Computed values

Formula & Symmetry & Theory & Cell volume (hexagonal axes) [Å³] & Number of atoms in the cell \\
\hline
ScW$_2$Fe$_9$ & R$\bar{3}$m & r2SCAN meta-GGA & 473.4 & 36 \\